DFT results

r2SCAN0 predicts that δ-MoN (P6_3mc) has a spin moment of molybdenum of 0.65 μB. r2SCAN+rVV10 gives BiSn5Sb4 (I4/mmm) a real part of the relative permittivity at 633 nm of -37 and an imaginary dielectric function ε_2(633 nm) of 21. DFT (r2SCAN) gives Zn2LuNaF8 (I422) a Na-site V_zz of 0.35 ×10²¹ V/m², a sodium electric field gradient (EFG) asymmetry parameter of 0.00, a magnitude of the Na quadrupole coupling constant of 0.883 MHz, a position of the highest-frequency peak in the sodium NQR spectrum of 0.442 MHz, a Lu-site V_zz of 3.51 ×10²¹ V/m² and a lutetium electric field gradient (EFG) asymmetry parameter of 0.00. r2SCAN0 gives Ba7Ca8ZnO16 (P21) a magnetization M of 0.00 μB/atom. HSE06+SOC predicts that electrons in Cu2O (Pn-3m) has a Seebeck coefficient at 900 K and a carrier concentration of 1e+18 cm⁻³ of -620 μV/K, a Seebeck coefficient at 900 K and a carrier concentration of 1e+19 cm⁻³ of -423 μV/K, a Seebeck coefficient at 900 K and a carrier concentration of 1e+20 cm⁻³ of -231 μV/K and a Seebeck coefficient at 900 K and a carrier concentration of 1e+21 cm⁻³ of -92 μV/K. r2SCAN+SOC gives Ba4RbSb3O (I4/mcm) (remark: The undoped crystal's own electrons and holes change the coefficient by 10 μV/K or more up to 10¹⁸ per cm³ at 900 K, and the second set's often at heavier doping and lower temperature too. Those values hang on the gap, and on giving electrons and holes the same relaxation time. r2SCAN usually makes a gap too narrow. HSE06 gives these bands a gap of 1.51 eV) a Seebeck coefficient along a at zero doping and T = 600 K of -310 μV/K, a Seebeck coefficient along a at zero doping and T = 900 K of -299 μV/K, a thermopower S (undoped, c direction, 600 K) of -95 μV/K and a thermopower S (undoped, c direction, 900 K) of -210 μV/K. DFT (PBEsol) predicts that RhHfSi (P-62m) has a magnetization M of 0.00 μB/atom. DFT (r2SCAN) predicts that SrMg3Pt (P21/m) has a Sr 4d PDOS at E_F (states/eV/Sr atom) of 0.62 and a Pt 5d PDOS at E_F (states/eV/Pt atom) of 0.14. DFT (r2SCAN) gives SrLi2GeS4 (I-42m) an average Li Bader charge of 0.89 e, an average Sr Bader charge of 1.58 e, an average Ge Bader charge of 1.46 e and an average S Bader charge of -1.20 e. DFT (r2SCAN) predicts that AlMnZr2 (P4/mmm) has a plasma energy ħω_p of 2.93 eV, a Fermi velocity v_F (rms) of 3.41 ×10⁵ m/s, a ρλ of 21.7 ×10⁻¹⁶ Ω m², a lowest free-carrier plasma energy of 1.90 eV, an ω_p,max of 3.33 eV and a resistivity scaling figure of merit ρλ for the best axis of 16.8 ×10⁻¹⁶ Ω m². r2SCAN+U gives orthorhombic CoSmO3 a hole eff. mass (a direction) of 4.1 m_0, a m_h* (∥ b) of 4.5 m_0 and a c-axis hole mass m_h,c of 8.5 m_0. DFT (r2SCAN) predicts that MnYLa2S5 (Cmc2_1) has a density ρ of 4.74 g cm⁻³. PET-OMat-S (machine-learned potential) predicts that In2Tl2Rb3CsTe4 (Pm) has a ΔE_f of -0.63 eV atom⁻¹. DFT (r2SCAN) predicts that Ni3Mo4Sc2C3 (C2/c) has an average Sc Bader charge of 1.64 e, an average Mo Bader charge of 0.89 e, an average Ni Bader charge of -0.71 e and an average C Bader charge of -1.56 e. revTPSS gives MgFePt2 (P4/mmm) a magnetization M of 0.89 μB/atom. TASK gives the (10-11) surface of Hf2S (P63/mmc) (11.2 Å film) a vacuum work function of 3.78 eV. r2SCAN+U+rVV10 gives MnCu2Rb2Cl6 (C2/m) a magnitude of the Cu quadrupole coupling constant of 63.6 MHz, a position of the highest-frequency peak in the copper NQR spectrum of 31.8 MHz, a Mn-site V_zz of 1.49 ×10²¹ V/m², a manganese electric field gradient (EFG) asymmetry parameter of 0.28, a magnitude of the Mn quadrupole coupling constant of 11.9 MHz and a position of the highest-frequency peak in the manganese NQR spectrum of 3.50 MHz. r2SCAN shifted to the HSE06 gap gives InCuAgCl6 (C2) a long-wavelength index of refraction of 2.05, an electronic part of the relative permittivity (ε_el) of 4.21, a RI at 589 nm of 2.64, an optical anisotropy Δn in the long-wavelength limit of 0.108, a Δn(589 nm) of 0.458 and a direct-transition absorption onset at α = 1 × 10⁴ cm⁻¹ of 2.03 eV. r2SCAN+rVV10 gives YCaTeSe (R3m) a wavelength of the reflectance dip of 610 nm and a reflectivity at the bottom of the spectral dip of 10 %. hybrid DFT (HSE06) gives CaNa2P2O7 (P-1) an electronic part of the relative permittivity (ε_el) of 2.34, a refractive index of 1.53, an optical anisotropy Δn of 0.021, a reflectance in the transparent region below the gap of 0.044 and an electronic polarizability of 11.6 Å³ per formula unit. DFT (r2SCAN) gives Ga5Zn7 (C2/m) a G of 18.0 GPa, a modulus of elasticity of 49.7 GPa, a transverse contraction ratio of 0.38, a density ρ of 7.03 g cm⁻³, a bulk modulus −V(∂P/∂V) of 68.5 GPa and a universal elastic anisotropy index of 2.1. DFT (r2SCAN) predicts that SnRhAcO6 (P-31c) has a plasma energy ħω_p of 0.38 eV, a Fermi velocity v_F (rms) of 0.82 ×10⁵ m/s, a ρλ of 306 ×10⁻¹⁶ Ω m², a lowest free-carrier plasma energy of 0.36 eV, an ω_p,max of 0.39 eV and a resistivity scaling figure of merit ρλ for the best axis of 295 ×10⁻¹⁶ Ω m². DFT (r2SCAN) predicts that GaMn4Nb (F-43m) has a bulk modulus B_0 of 116 GPa. DFT (r2SCAN) gives Zn3TeO6 (R3) a mean LO phonon frequency ω_LO of 59 meV. r2SCAN+rVV10 with HSE06 band edges predicts that TaC (100) on top of B (01-12) (remark: this method failed a lab check: a barrier's change between two metals on one substrate) has an n-type SBH of 1.43 eV and a p-type SBH of 0.622 eV. DFT (r2SCAN) predicts that SiB2S(101) (I-42d) has a surface energy per unit area of 1.34 J/m². DFT (r2SCAN) predicts that BiIn3Pd12 (P4/mmm) has a shortest Pd–In distance of 2.81 Å, a nearest-neighbour spacing d(Pd–Pd) of 2.81 Å and a shortest Pd–Bi distance of 2.84 Å. r2SCAN+rVV10 predicts that In2BiTe4 (I4/m) has a magnetization M of 0.00 μB/atom. r2SCAN+rVV10 predicts that CeCaNa2Te4 (P2/m) has an energy offset between the first and second valence bands of 0.00 eV. DFT (r2SCAN) predicts that Y5Ge6 (Cmmm) has a D(E_F) of 0.38 per eV per atom. r2SCAN with HSE06 band edges gives a film of Mg on CdTe (001) (remark: this method failed a lab check: a barrier's change between two contacts on one III–V crystal; this method failed a lab check: a barrier's change between two nitrides or other such compounds on Si or Ge) an n-type SBH of -0.24 eV and a p-type SBH of 1.49 eV. When Mg on CdTe is measured, the Schottky barrier for electrons is 0.4 eV (low-resistivity n-type). DD-RSH-CAM predicts that the Pt_i defect in Li2PtI6O18 (P3) (remark: further charges may be stable) has a (0/+1) defect level above the top of the valence band of 4.07 eV and a (0/+1) defect level below the bottom of the conduction band of 0.84 eV.